Computed values

Na3YbTa4O12 (space group Pm, monoclinic) by r2SCAN -> states at the Fermi level per eV per atom of its element (Yb 5d) 0.024, states at the Fermi level per eV per atom of its element (Yb 4f) 0.61, states at the Fermi level per eV per atom of its element (Ta 5d) 0.79, states at the Fermi level per eV per atom of its element (O 2p) 0.021
CoAu3 (space group P4/mmm, tetragonal) by optB86b-vdW+SOC (remark: not the ground state) -> calculated band gap 0.0 eV
PbAl2Si2O8 (space group C2/c, monoclinic) by r2SCAN -> volume 14 Å³ per atom
amorphous Si53Ca47 oxynitride with 37% N by r2SCAN+rVV10 (remark: a learned potential made the glass) -> electronic dielectric constant 3.27, static dielectric constant 11.0
SrIrPdGaSn (space group P4/nmm, tetragonal) by r2SCAN -> nearest neighbours (Ir–Ga) 2.47 Å, nearest neighbours (Pd–Ga) 2.57 Å, nearest neighbours (Ir–Sn) 2.68 Å, nearest neighbours (Sr–Pd) 3.30 Å
TlAg2(CO3)2 (space group P-1, triclinic) by r2SCAN -> magnetic moment 0.0 μB per atom
Y4N3 (space group Pm-3m, cubic) by HSE06 -> volume 17 Å³ per atom
Ba2Mn(BO3)2 (space group C2/m, monoclinic) by r2SCAN+U -> magnetic moment 0.0 μB per atom